compound & symmetry & system & method & remark & result \\
\hline
monoclinic LiGeTaO5 & P21/c, #14 & 300 K & DFT (r2SCAN) & - & cubic forces at classical thermal displacements percent of harmonic 15; four phonon percent of heat carrying phonons scattering 7; tunnelling percent of conductivity 9 \\
orthorhombic FeAl6(001)/hexagonal MoTe2(0001) stack & - & - & r2SCAN+rVV10 & - & shortest distance across 2.77 Å; interface dipole 0.14 eV \\
rhombohedral Sc3TiRu4 & R-3m, #166 & - & DFT (r2SCAN) & - & permittivity at 633 nm (ε1) 10; permittivity at 633 nm (ε2) 16 \\
monoclinic CaPdSi & P21/c, #14 & Co in dilute solid solution & DFT (r2SCAN) & it replaces Pd & heat of solution at saturation 0.63 eV; change of volume -0.4 Å³ per solute atom \\
monoclinic CaMg5Pd6 & P2/m, #10 & - & DFT (r2SCAN) & - & interband ε2 (3 eV) 6.0; interband ε2 (5 eV) 3.7 \\
tetragonal HfTaGa6 & P4/mmm, #123 & - & DFT (r2SCAN) & - & volume 16.1 Å³ per atom \\
rhombohedral Ac4Ir2S & R-3m, #166 & - & r2SCAN+rVV10 & - & states at the Fermi level 0.15 per eV per atom \\
Fm-3m TbTe(100) on P42/mnm SnO2(100) & - & - & r2SCAN+rVV10 & - & shortest distance across 2.08 Å; interface dipole -2.70 eV \\
PdAu6Zn8 & R-3 & - & DFT (r2SCAN) & - & width of hyperbolic range 0.00 eV; mean interband ε2 from 800 to 2500 nm 47 \\
monoclinic MgP2O6 & C2/c, #15 & - & DFT (r2SCAN) & - & elastic constant (C46) -11.0 GPa \\
orthorhombic BaTb2ZnO5 & Pnma, #62 & - & DFT (r2SCAN) & - & distance to the next valence band 0.00 eV \\
tetragonal CuPN2(110)/trigonal ZrSe2(0001) stack & - & - & r2SCAN+rVV10 & - & work of separation 0.51 J/m²; shortest distance across 2.47 Å; interface dipole 0.09 eV \\
monoclinic MgMnGe2O6 & C2/c, #15 & (110) slab, outermost layer O, subsurface Mn & r2SCAN+U & - & outer atoms move out from slab middle (O) -0.02 Å \\
α-Bi2Ti4O11 & - & Al substituting for Ti, 8f site at (0.15, 0.26, 0.02), most favorable growth conditions for the defect & r2SCAN with HSE06 band edges & - & formation energy with Fermi level at valence band top (charge -1) 2.08 eV \\
monoclinic Ti8Nb2Ir & C2/m, #12 & - & DFT (r2SCAN) & - & electrons per atom (filled shells, Ti 3d) 2.9; band centre from the Fermi level (filled shells, Ti 3d) -1.39 eV; electrons per atom (filled shells, Nb 4d) 4.5; band centre from the Fermi level (filled shells, Nb 4d) -1.65 eV; electrons per atom (filled shells, Ir 5d) 7.9; band centre from the Fermi level (filled shells, Ir 5d) -3.63 eV \\
tetragonal HfTi5Ru4 & P4/mmm, #123 & - & DFT (r2SCAN) & - & elastic constant (C11) 382 GPa; elastic constant (C12) 97.2 GPa; elastic constant (C13) 106 GPa; elastic constant (C33) 303 GPa; elastic constant (C44) 86.2 GPa; elastic constant (C66) 76.7 GPa \\
rock salt HoSe & Fm-3m, #225 & (111) slab, outermost layer a half-occupied layer of Se, subsurface Ho & DFT (r2SCAN) & - & tensile surface stress averaged over directions 1.5 N/m \\
hexagonal Rb6OsP4 & P63mc, #186 & - & r2SCAN+rVV10 & - & cohesive energy with spin-orbit coupling 2.89 eV/atom \\
orthorhombic La7Ru2Au2 & Imm2, #44 & - & DFT (r2SCAN) & - & electrons per atom (filled shells, La 5d) 2.2; band centre from the Fermi level (filled shells, La 5d) -1.60 eV; electrons per atom (filled shells, La 4f) 0.2; band centre from the Fermi level (filled shells, La 4f) -1.55 eV; electrons per atom (filled shells, Ru 4d) 7.4; band centre from the Fermi level (filled shells, Ru 4d) -1.95 eV \\
orthorhombic ZrGeTe3Se & Cmc21, #36 & - & r2SCAN + spin-orbit coupling & - & valence spin splitting 17 meV; valence spin splitting coefficient α 0.40 eV Å; conduction spin splitting 8 meV \\
Au7Ni2 & P-31m & - & DFT (r2SCAN) & - & volume 16.1 Å³ per atom \\
monoclinic H2SO4 & C2/c, #15 & - & r2SCAN+rVV10 & - & energy above hull 0.0 meV/atom; cohesive energy 3.97 eV/atom; density 2.24 g/cm³ \\
monoclinic Ag2In2Se3S & C2, #5 & - & r2SCAN + spin-orbit coupling & The undoped crystal's own electrons and holes change the coefficient by 10 μV/K or more up to 10¹⁸ per cm³ at 600 K and up to 10¹⁹ at 900 K, and the second set's often at heavier doping and lower temperature too. Those values, of which some even have their sign reversed, hang on the gap, and on giving electrons and holes the same relaxation time. r2SCAN usually makes a gap too narrow. HSE06 gives these bands a gap of 1.15 eV & undoped conductivity over relaxation time (600 K) 0.0086 ×10¹⁸ per Ω m s; undoped conductivity over relaxation time (900 K) 0.13 ×10¹⁸ per Ω m s \\
AgAuSe & P21 & - & r2SCAN+rVV10 & - & elastic constant (C11) 36.7 GPa; elastic constant (C12) 22.1 GPa; elastic constant (C13) 27.4 GPa; elastic constant (C22) 82.5 GPa; elastic constant (C23) 46.1 GPa; elastic constant (C33) 83.9 GPa \\
cubic Li6Mg6GaAlP8 & F-43m, #216 & - & r2SCANh & - & energy of formation -0.85 eV per atom \\
monoclinic Fe2TiO5 & C2/c, #15 & neutral Fe vacancy defect, μ_Fe at the Fe-rich limit & r2SCAN+U & - & change of net moment 2 μB \\
triclinic CsPH & P1, #1 & - & DFT (LDA) & - & theoretical widest gap near the Fermi level 1.802 eV; theoretical gap between filled and empty levels 1.802 eV \\
orthorhombic BaGa2Te2S2 & Cccm, #66 & 600 K & r2SCAN+rVV10 & - & lattice thermal conductivity (a) 1.2 W/(m K); lattice thermal conductivity (b) 0.60 W/(m K); lattice thermal conductivity (c) 0.50 W/(m K) \\
orthorhombic Fe4Ni5 & Immm, #71 & - & DFT-PBEsol & - & energy of formation 0.03 eV per atom \\
YbCoC2 & Amm2 & - & DFT (r2SCAN) & - & net moment 0.23 μB per atom \\
tetragonal PdPt2Au & P4/nmm, #129 & - & DFT (r2SCAN) & - & density 18.31 g/cm³; energy above competing phases 23 meV/atom; cohesive energy 4.75 eV/atom; states at Fermi level 1.22 per eV per atom \\
tetragonal CoNiCu2 & I-4m2, #119 & - & DFT-PBEsol & - & bulk modulus 198 GPa \\